Q: What does PBE give for Sc2GaN3 [Immm]?
A: The cell volume V (Z = 2) is 131.7 Å³.

Task: estimate the r2SCAN result for CrVH3 [Cmme].
Answer: cell volume V (20 atoms) 151.0 Å³

Task: estimate the r2SCAN result for Fe3CrSe4 [P-43m] (remark: doubtful).
Answer: cell volume V 184.9 Å³ and number of atoms in the cell 8

Task: estimate the PBEsol result for Ag5Co6Nb [Cmmm].
Answer: cell volume V (24 atoms) 324.6 Å³

Task: estimate the HSE12 result for BiBaS3 [Pm-3m].
Answer: cell volume V 139.2 Å³, number of atoms in the cell 5 and volume per atom 27.84 Å³

Task: estimate the r²SCAN+rVV10 result for In2La6NF [Fm-3m].
Answer: cell volume V 1065 Å³, number of atoms in the cell 40 and volume per atom 26.63 Å³

Q: What does r²SCAN+U give for MnGeB2O6 [R-3]?
A: The cell volume V (hexagonal axes, Z = 3) is 276.0 Å³ and the volume per atom is 9.200 Å³.

Q: What does PBEsol give for LaNaTe2 [R-3m]?
A: The cell volume V (hexagonal axes, Z = 3) is 401.8 Å³.

Task: estimate the PET-MAD-S 1.6 (machine-learned potential) result for In4GaAsSb4 [Imm2].
Answer: cell volume V 647.6 Å³ and number of formula units Z 2

Q: What does r²SCAN+rVV10 give for Mn2Y2Te5 [C2/m]?
A: The cell volume V (36 atoms) is 1189 Å³.

Task: estimate the PET-OMAD-S (machine-learned potential) result for fcc Ir.
Answer: cell volume V (4 atoms) 56.14 Å³ and volume per atom 14.04 Å³

Q: What does PET-MAD-S 1.6 (machine-learned potential) give for RhLaSi3 [I4mm]?
A: The cell volume V is 178.4 Å³ and the number of formula units Z is 2.

Q: What does r2SCAN give for HfWN2 [P-6]?
A: The cell volume V is 138.1 Å³ and the number of formula units Z is 3.

Q: What does HSE06 give for MnPbCs2Br6 [P-3m1] (remark: doubtful: two programs disagree under PBEsol)?
A: The cell volume V (10 atoms) is 396.2 Å³ and the volume per atom is 39.62 Å³.

Task: estimate the PBEsol result for RhRuTi6 [I4/mmm].
Answer: cell volume V (16 atoms) 245.0 Å³ and volume per atom 15.31 Å³

Q: What does EAM (force field) give for Fe7WNi2 [Amm2] (remark: doubtful: it relaxed to a cell whose proportions differ from the given one's by over 8%)?
A: The cell volume V (20 atoms) is 241.4 Å³.

Task: estimate the r²SCAN+rVV10 result for LaSrAsTe [R3m].
Answer: cell volume V (hexagonal axes) 396.8 Å³ and number of formula units Z 3

Task: estimate the r²SCAN+rVV10 result for melonite (NiTe2).
Answer: cell volume V (Z = 1) 68.10 Å³

Task: estimate the PBEsol result for InGa4Al2P7 [R3m].
Answer: cell volume V (hexagonal axes, 42 atoms) 879.1 Å³

Q: What does PBEsol give for MoB3 [R-3m]?
A: The cell volume V (hexagonal axes) is 216.7 Å³, the number of atoms in the cell is 24 and the volume per atom is 9.030 Å³.

Q: What does r²SCAN+U give for MoFe3Li3O8 [R-3m]?
A: The cell volume V (hexagonal axes) is 455.4 Å³ and the number of formula units Z is 3.

Q: What does r2SCAN give for CoNiBe2 [Fm-3m]?
A: The cell volume V is 136.5 Å³ and the number of atoms in the cell is 16.

Task: estimate the TM result for TiTa3C4 [Pm-3m].
Answer: cell volume V (8 atoms) 86.47 Å³

Task: estimate the vdW-DF2 result for TaSi3C2Ge2 [P-4m2].
Answer: cell volume V 128.9 Å³ and number of formula units Z 1